Simulation summary

When Cs2MgI2Br2 in I4/mmm, tetragonal is calculated with r2SCAN+rVV10, the CBM effective mass is 0.55 m_e.